At the DFT-r2SCAN level, Sr5CaAl2O8F2 (Fmm2) shows an elastic constant (C44) of 69.8 GPa, an elastic constant (C55) of 51.2 GPa and an elastic constant (C66) of 75.6 GPa.

According to DFT-r2SCAN, HfTi4N (C2/c) has an elastic constant (C46) of -2.5 GPa.

According to DFT-r2SCAN, LaY2Ni6 (P6/mmm) has an elastic constant (C11) of 173 GPa, an elastic constant (C12) of 104 GPa, an elastic constant (C13) of 70.7 GPa, an elastic constant (C33) of 125 GPa and an elastic constant (C44) of 35.0 GPa.

According to DFT-r2SCAN, Ag2CdGeS4 (Pna21) has an elastic constant (C11) of 81.3 GPa, an elastic constant (C12) of 48.8 GPa, an elastic constant (C13) of 47.5 GPa, an elastic constant (C22) of 75.2 GPa, an elastic constant (C23) of 42.9 GPa and an elastic constant (C33) of 96.5 GPa.

At the DFT-r2SCAN level, Rh5CuIn6 (P2/m) shows an elastic constant (C46) of 5.8 GPa.

According to DFT-r2SCAN, AgIrS2 (P21/m) has an elastic constant (C46) of -1.3 GPa.

At the DFT-r2SCAN level, BaSrZr2O6 (Cmmm) shows an elastic constant (C44) of 90.9 GPa, an elastic constant (C55) of 88.0 GPa and an elastic constant (C66) of 86.1 GPa.

At the r2SCAN+rVV10 level, Gd6CoCl10 (P-1) shows an elastic constant (C44) of 8.7 GPa, an elastic constant (C55) of 12.4 GPa, an elastic constant (C66) of 11.8 GPa, an elastic constant (C14) of -0.4 GPa, an elastic constant (C15) of -2.1 GPa and an elastic constant (C16) of 1.7 GPa.

According to DFT-r2SCAN, Heusler Ru2TiSn (Fm-3m) has an elastic constant (C11) of 391 GPa, an elastic constant (C12) of 142 GPa and an elastic constant (C44) of 122 GPa.

At the r2SCAN+U level, BaCaNiF6 (P-31c) shows an elastic constant (C11) of 91.2 GPa, an elastic constant (C12) of 54.2 GPa, an elastic constant (C13) of 49.6 GPa, an elastic constant (C33) of 66.7 GPa, an elastic constant (C44) of 31.9 GPa and an elastic constant (C15) of 9.9 GPa.

According to DFT-r2SCAN, Ti3Ir2Zn2 (Cmmm) has an elastic constant (C44) of 9.1 GPa, an elastic constant (C55) of 87.5 GPa and an elastic constant (C66) of 83.3 GPa.

According to DFT-r2SCAN, TaMoRuPt (Pmmm) has an elastic constant (C11) of 466 GPa, an elastic constant (C12) of 209 GPa, an elastic constant (C13) of 197 GPa, an elastic constant (C22) of 381 GPa, an elastic constant (C23) of 260 GPa and an elastic constant (C33) of 378 GPa.